Calculated properties

According to DFT-r2SCAN, KYPt₇ [R3̄m, #166] has a γ (most stable face and termination) of 0.52 J m-2.
According to DFT-r2SCAN, Ba₂Y₂Sc₆In₄O₃ [I4̄m2, #119] has a γ (most stable face and termination) of 0.25 J m-2 and a WF of the most easily formed facet in its most stable termination of 1.75 eV.